Simulation summary

| Formula | Theory | E_rel (start = 0) [eV] |
|---|---|---|
| Al2O3: the α-Al2O3(0001) surface with 1 O and 3 H added, structure 43041a | PBEsol | -0.39 |
| TiN: the TiN(001) surface with 1 Cl and 2 H added, and 1 N removed, structure b31aa1 | r2SCAN | -3.54 |
| SiO2: α-quartz with 1 C and 3 N added, and 2 O removed, structure 58d383 | r2SCAN | -5.10 |
| Si: the Si(001) surface with 2 Cl and 2 Ge added, structure ef50ae | PBEsol | 0.13 |
| In2O3: In2O3 with 3 O and 1 H added, in charge state −1, structure b9f852 | r2SCAN | -0.48 |
| Ge: the Ge(001) surface with 3 O and 2 H added, structure 20a9ef | r2SCAN | -0.45 |
| Ru: the Ru(0001) surface with 2 Cl and 1 Cu added, and 1 Ru removed, structure 28303e | r2SCAN | -0.32 |
| BN: monolayer hexagonal BN with 2 C and 1 Si added, and 1 B and 1 N removed, structure 682ea1 | r2SCAN | -1.11 |
| SiC: 4H-SiC with 3 Cl and 1 Si added, in charge state +2, structure 9741c1 | PBEsol | -4.92 |
| HfO2: polar orthorhombic HfO2 with 1 Sr and 2 H added, and 1 Hf and 1 O removed, in charge state +1, structure 857c56 | PBEsol | 0.49 |
| defect complex in AlN formed by adding 2 Ge and removing 2 Al and 1 N (q = +1, structure 502911) | PBEsol | 1.37 |
| MoS2: monolayer MoS2 with 1 Mo, 1 N and 2 O added, and 2 S removed, structure 80e487 | r2SCAN | 0.06 |
| MoTe2: monolayer MoTe2 with 1 N, 1 O and 1 H added, and 1 Mo removed, structure 766a24 | r2SCAN | -3.11 |
| GaN: GaN with 1 Mg and 1 Zn added, and 2 Ga and 1 N removed, structure 826910 | PBEsol | -1.04 |